Simulation summary

crystal, space group, case, theory, mean phonon thermal conductivity κ_ph for 20 nm grains at 300 K from the Boltzmann transport equation with r2SCAN force constants and an altered mass for one atomic species [W m⁻¹ K⁻¹]
Lu2BaO4, Pnma, "temperature: 300, grain: 20, mass of: O, mass: 60.0", "Boltzmann equation in r2SCAN, with O's mass set to 60", 2.22